DFT results

With r²SCAN, we obtain for Cu3Pd (R-3m) a density of electronic states g(E) within roughly 0.4 eV on either side of the Fermi level of 0.344 states/eV per atom.
With r²SCAN, we obtain for an Au_Ni center (site 7 of 9) in Ni9Co3Fe2Mn2 (Pmm2) (11.1% Au) a density of electronic states g(E) within roughly 0.4 eV on either side of the Fermi level of 0.557 states/eV per atom, a spin polarization ratio near the Fermi energy of -44.58 %, a total spin magnetic moment of the cell of 24.55 Bohr magnetons and a largest single-site spin moment (m_max) of 3.733 Bohr magnetons.
Calculations on Nb8Cu2AlIn (P422) with DFT-LDA yield a density of electronic states g(E) within roughly 0.4 eV on either side of the Fermi level of 0.903 states/eV per atom.
Calculations on BiPd5 (Cmme) (+2.25% uniaxial strain along [100], other dimensions held) with r²SCAN-L yield a density of electronic states g(E) within roughly 0.4 eV on either side of the Fermi level of 0.788 states/eV per atom.
Calculations on a Mn_Co center in CoRu3NbTi3 (Amm2) (1 in 4) with GGA-PBEsol yield a density of electronic states g(E) within roughly 0.4 eV on either side of the Fermi level of 0.600 states/eV per atom, a spin polarization ratio near the Fermi energy of 13.35 %, a total spin magnetic moment of the cell of 3.808 Bohr magnetons and a largest single-site spin moment (m_max) of 1.201 Bohr magnetons.
With r²SCAN, we obtain for Hf3Se (I-4) a density of electronic states g(E) within roughly 0.4 eV on either side of the Fermi level of 0.596 states/eV per atom.
With r²SCAN, we obtain for a Ni_Co center (site 1 of 2) in Co3MgO6 (C2/m) (1 in 9) a density of electronic states g(E) within roughly 0.4 eV on either side of the Fermi level of 0.470 states/eV per atom, a spin polarization ratio near the Fermi energy of -49.83 %, a total spin magnetic moment of the cell of 2 Bohr magnetons and a largest single-site spin moment (m_max) of 0.298 Bohr magnetons.
Calculations on Ga3Pt2 (C2/m) with HSE12s+SOC yield a density of electronic states g(E) within roughly 0.4 eV on either side of the Fermi level of 0.189 states/eV per atom.
Calculations on MnRuRhGa (R3m) with DFT-LDA yield a density of electronic states g(E) within roughly 0.4 eV on either side of the Fermi level of 0.655 states/eV per atom and a largest single-site spin moment (m_max) of 2.946 Bohr magnetons.
Calculations on WTa (P4/nmm) with WC yield a density of electronic states g(E) within roughly 0.4 eV on either side of the Fermi level of 0.712 states/eV per atom.
Calculations on W2Zr2S7Se (P3m1) with r²SCAN yield a density of electronic states g(E) within roughly 0.4 eV on either side of the Fermi level of 0.259 states/eV per atom.
With GGA-PBEsol, we obtain for Te substituting for Bi in CsNa2Bi (P-3m1) (1 in 8) a density of electronic states g(E) within roughly 0.4 eV on either side of the Fermi level of 0.186 states/eV per atom.
With r²SCAN, we obtain for HfTaV2O8 (C2/m) a density of electronic states g(E) within roughly 0.4 eV on either side of the Fermi level of 0.296 states/eV per atom, a spin polarization ratio near the Fermi energy of 100 % and a largest single-site spin moment (m_max) of 1.477 Bohr magnetons.
With HSE, we obtain for a neutral V_P center (7-fold site) in Zn2Cu2Mg3P4 (P-3m1) (33-atom cell) a density of electronic states g(E) within roughly 0.4 eV on either side of the Fermi level of 0.122 states/eV per atom.
With GGA-PBEsol, we obtain for an In_Al center in AlIr3V2 (P4/mmm) (1 in 4) a density of electronic states g(E) within roughly 0.4 eV on either side of the Fermi level of 0.809 states/eV per atom.
With M06-SX, we obtain for Mg3ZnIn2 (P4/mmm) a density of electronic states g(E) within roughly 0.4 eV on either side of the Fermi level of 0.306 states/eV per atom.
With AM05, we obtain for PdPt2Cr (P4/mmm) a density of electronic states g(E) within roughly 0.4 eV on either side of the Fermi level of 1.150 states/eV per atom, a spin polarization ratio near the Fermi energy of 57.23 % and a largest single-site spin moment (m_max) of 2.583 Bohr magnetons.
With rev-vdW-DF2, we obtain for Nb2Sn3S6Se4 (P3m1) a density of electronic states g(E) within roughly 0.4 eV on either side of the Fermi level of 0.310 states/eV per atom.
With AM05, we obtain for anticotunnite Mg2Ge (+1.6% biaxial strain in the (001) plane, other dimensions held) a density of electronic states g(E) within roughly 0.4 eV on either side of the Fermi level of 0.227 states/eV per atom.
With HSE, we obtain for CoGe2 (Cmce) a density of electronic states g(E) within roughly 0.4 eV on either side of the Fermi level of 0.261 states/eV per atom.
With AM05, we obtain for GaTi4C3 (P63/mmc) a density of electronic states g(E) within roughly 0.4 eV on either side of the Fermi level of 0.265 states/eV per atom.
With r²SCAN, we obtain for a neutral V_S center in AlInS2 (I4/mcm) (32-atom cell) a density of electronic states g(E) within roughly 0.4 eV on either side of the Fermi level of 0.080 states/eV per atom.
With r²SCAN+SOC, we obtain for a neutral Te_W center in WNbS3Te (Pm) (36-atom cell) a density of electronic states g(E) within roughly 0.4 eV on either side of the Fermi level of 0.382 states/eV per atom.
Calculations on InPd6Sb (I4/mmm) with optB88-vdW yield a density of electronic states g(E) within roughly 0.4 eV on either side of the Fermi level of 0.520 states/eV per atom.